Within r2SCAN+rVV10 shifted to the HSE06 gap, TlYSe2 (R-3m) is found to have a long-wavelength refractive index of 2.73, an electronic contribution to the dielectric constant of 7.45, a refractive index at a wavelength of 589 nm of 2.99, a long-wavelength birefringence of 0.106, a refractive-index anisotropy at 589 nm of 0.140 and a direct optical absorption onset E_onset at 1 μm⁻¹ of 2.86 eV. Within r2SCAN shifted to the HSE06 gap, CaCd4O5 (I4/m) is found to have a long-wavelength refractive index of 2.16, an electronic contribution to the dielectric constant of 4.69, a refractive index at a wavelength of 589 nm of 2.28, a long-wavelength birefringence of 0.000, a refractive-index anisotropy at 589 nm of 0.001 and a direct optical absorption onset E_onset at 1 μm⁻¹ of 2.67 eV. Within r2SCAN+rVV10 shifted to the HSE06 gap, HfGeS4 (Cmc21) is found to have a long-wavelength refractive index of 2.71, an electronic contribution to the dielectric constant of 7.37, a refractive index at a wavelength of 589 nm of 3.02, a long-wavelength birefringence of 0.249, a refractive-index anisotropy at 589 nm of 0.347 and a direct optical absorption onset E_onset at 1 μm⁻¹ of 1.92 eV. Within r2SCAN shifted to the HSE06 gap, KAc2NpO6(O2) (P2/m) is found to have a long-wavelength refractive index of 2.04, an electronic contribution to the dielectric constant of 4.16, a refractive index at a wavelength of 589 nm of 2.14, a long-wavelength birefringence of 0.078, a refractive-index anisotropy at 589 nm of 0.053 and a direct optical absorption onset E_onset at 1 μm⁻¹ of 3.07 eV.